Sc<sub>2</sub>NiSn<sub>6</sub> (space group Cmmm, orthorhombic) by r2SCAN -> nearest-neighbour Ni–Sn distance 2.67 Å, distance between nearest tin atoms 2.92 Å, nearest-neighbour Sc–Sn distance 3.08 Å
BaCaGa<sub>4</sub>O<sub>8</sub> (space group Imm2, orthorhombic) by r2SCAN -> nearest-neighbour Ga–O distance 1.84 Å, nearest-neighbour Ca–O distance 2.38 Å, nearest-neighbour Ba–O distance 2.75 Å
MgAg<sub>9</sub>Zn<sub>2</sub> (space group P4/mmm, tetragonal) by r2SCAN -> distance between nearest silver atoms 2.85 Å, nearest-neighbour Ag–Zn distance 2.85 Å, nearest-neighbour Mg–Ag distance 2.88 Å
PaCm<sub>4</sub>O<sub>10</sub> (space group I4/mmm, tetragonal) by r2SCAN -> nearest-neighbour Pa–O distance 2.30 Å, shortest Cm–O bond length 2.31 Å
Mg<sub>3</sub>Mn<sub>4</sub>O<sub>7</sub> (space group Immm, orthorhombic) by r2SCAN+U -> nearest-neighbour Mg–O distance 2.11 Å, nearest-neighbour Mn–O distance 2.17 Å
TlAg2GaF6 (space group R-3) by r2SCAN -> nearest-neighbour Ga–F distance 1.90 Å, nearest-neighbour Ag–F distance 2.34 Å, nearest-neighbour Tl–F distance 2.71 Å
MgGa4Al3 (space group Pmma) by r2SCAN -> nearest-neighbour Ga–Al distance 2.79 Å, nearest-neighbour Mg–Ga distance 2.88 Å
Li<sub>2</sub>Cu<sub>2</sub>TeO<sub>6</sub> (space group C2/m, monoclinic) by r2SCAN -> nearest-neighbour Te–O distance 1.93 Å, nearest-neighbour Cu–O distance 1.95 Å, nearest-neighbour Li–O distance 2.04 Å
Sc<sub>6</sub>Fe<sub>2</sub>Cu (space group Immm, orthorhombic) by r2SCAN -> distance between nearest iron atoms 2.17 Å, nearest-neighbour Sc–Fe distance 2.61 Å, nearest-neighbour Sc–Cu distance 2.81 Å
CsCl-type PbTe by r2SCAN+rVV10 -> nearest-neighbour Pb–Te distance 3.43 Å
Ca<sub>3</sub>Hf<sub>2</sub>NbN<sub>6</sub> (space group C2/m, monoclinic) by r2SCAN -> nearest-neighbour Nb–N distance 2.18 Å, nearest-neighbour Hf–N distance 2.23 Å, nearest-neighbour Ca–N distance 2.45 Å
Tl<sub>3</sub>AcPu<sub>2</sub>Se<sub>6</sub> (space group C2/m, monoclinic) by r2SCAN+rVV10 -> nearest-neighbour Pu–Se distance 2.93 Å, nearest-neighbour Ac–Se distance 3.08 Å, nearest-neighbour Tl–Se distance 3.25 Å